Calculated properties

SrMgSnO4 (strontium magnesium tin oxide) (Pmc21) by DFT (r2SCAN) => saturation velocity by the textbook estimate 1.49 10⁵ m/s